GeO2 (Ama2)
functional: DFT-r2SCAN
largest Pockels coefficient: 1.95 pm/V
largest n3r: 8.14 pm/V
largest n3r over the permittivity along the field: 1.68 pm/V

VIrGe (F-43m)
functional: DFT-r2SCAN
largest Pockels coefficient: 1.55 pm/V
largest n3r: 198 pm/V
largest n3r over the permittivity along the field: 5.10 pm/V
refractive index: 5.038

SrZrTeO6 (P312)
functional: DFT-r2SCAN
largest Pockels coefficient: 2.68 pm/V
largest n3r: 18.6 pm/V
largest n3r over the permittivity along the field: 1.53 pm/V

wurtzite copper(I) iodide
functional: r²SCAN and r²SCAN+rVV10
largest Pockels coefficient: 1.24 pm/V
largest n3r: 17.2 pm/V
largest n3r over the permittivity along the field: 2.52 pm/V

NSe2 (P1)
functional: r²SCAN and r²SCAN+rVV10
largest Pockels coefficient: 12.0 pm/V
largest n3r: 188 pm/V
largest n3r over the permittivity along the field: 31.7 pm/V

Cu2Ga2SeS3 (C2)
functional: DFT-r2SCAN
largest Pockels coefficient: 3.08 pm/V
largest n3r: 68.5 pm/V
largest n3r over the permittivity along the field: 6.66 pm/V

Li2O2 (P-62m)
functional: DFT-r2SCAN
largest Pockels coefficient: 0.50 pm/V
largest n3r: 1.83 pm/V
largest n3r over the permittivity along the field: 0.27 pm/V

Y5AgSe8 (F-43m)
functional: r²SCAN and r²SCAN+rVV10
largest Pockels coefficient: 0.18 pm/V
largest n3r: 2.61 pm/V
largest n3r over the permittivity along the field: 0.22 pm/V
refractive index: 2.458

luzonite-type InGa3N4
functional: DFT-r2SCAN
largest Pockels coefficient: 0.93 pm/V
largest n3r: 14.2 pm/V
largest n3r over the permittivity along the field: 1.30 pm/V
refractive index: 2.48

LiC5H3O4N2·H2O (P1)
functional: r²SCAN and r²SCAN+rVV10
largest Pockels coefficient: 1.68 pm/V
largest n3r: 7.86 pm/V
largest n3r over the permittivity along the field: 1.82 pm/V

MgGa2Te4 (I-42m)
functional: r²SCAN and r²SCAN+rVV10
largest Pockels coefficient: 4.08 pm/V
largest n3r: 93.9 pm/V
largest n3r over the permittivity along the field: 9.17 pm/V

Au3NbTe4 (P-43m)
functional: r²SCAN and r²SCAN+rVV10
largest Pockels coefficient: 1.46 pm/V
largest n3r: 47.5 pm/V
largest n3r over the permittivity along the field: 4.27 pm/V
refractive index: 3.193

MoTeSe (R3m)
functional: r²SCAN and r²SCAN+rVV10
largest Pockels coefficient: 8.00 pm/V
largest n3r: 178 pm/V
largest n3r over the permittivity along the field: 22.0 pm/V

K6Ge2O7 (P2_1/c)
functional: DFT-r2SCAN
largest Pockels coefficient: 0.00 pm/V
largest n3r: 0.00 pm/V
largest n3r over the permittivity along the field: 0.00 pm/V

YHSe (P-6m2)
functional: DFT-r2SCAN
largest Pockels coefficient: 1.34 pm/V
largest n3r: 29.3 pm/V
largest n3r over the permittivity along the field: 2.22 pm/V

α-zinc borate phosphate
functional: DFT-r2SCAN
largest Pockels coefficient: 1.29 pm/V
largest n3r: 6.93 pm/V
largest n3r over the permittivity along the field: 0.65 pm/V